{"compound": "HfZrCu3", "space_group": "Cmcm, orthorhombic", "method": "PET-MAD-S 1.6 (machine-learned potential)", "volume of the unit cell [Å³]": 317.3, "number of formula units Z": 4}
{"compound": "K3Gd2Ir2O8", "space_group": "P2", "method": "r2SCAN", "cell volume [Å³]": 229.7, "number of atoms in the cell": 15}
{"compound": "cubic tripotassium bismuthide", "space_group": "Fm-3m, cubic", "method": "PBEsol", "unit-cell volume (Z = 4) [Å³]": 625.4}
{"compound": "Ho4GaSbS9", "space_group": "Aea2, orthorhombic", "method": "HSE06", "conventional cell volume [Å³]": 2599, "number of formula units Z": 8}
{"compound": "CaZnAsH", "space_group": "P4/nmm, tetragonal", "method": "r2SCAN", "unit cell volume (8 atoms) [Å³]": 134.6}
{"compound": "V2Ni3Pd3", "space_group": "Fmmm, orthorhombic", "method": "r2SCAN", "conventional cell volume [Å³]": 413.0, "number of atoms in the cell": 32}
{"compound": "BeCN2", "space_group": "I-4m2, tetragonal", "method": "r2SCAN", "cell volume (8 atoms) [Å³]": 75.81}
{"compound": "MnC3S", "space_group": "Pmm2", "method": "r²SCAN+rVV10", "unit cell volume [Å³]": 289.2, "number of atoms in the cell": 20}
{"compound": "In8N5P3", "space_group": "P3m1", "method": "BEEF-vdW", "volume of the unit cell [Å³]": 317.4, "number of formula units Z": 1}
{"compound": "ordered In0.5Ga0.5S0.75Te0.25", "space_group": "Cm, monoclinic", "method": "SCAN+rVV10", "volume of the unit cell (16 atoms) [Å³]": 415.8, "volume per atom [Å³]": 25.99}
{"compound": "sodium metaantimonate", "space_group": "Cmcm, orthorhombic", "method": "r2SCAN", "conventional cell volume [Å³]": 456.1, "number of formula units Z": 8}
{"compound": "MgAgPdZn", "space_group": "F-43m, cubic", "method": "r²SCAN-L", "cell volume [Å³]": 253.0, "number of formula units Z": 4, "volume per atom [Å³]": 15.81}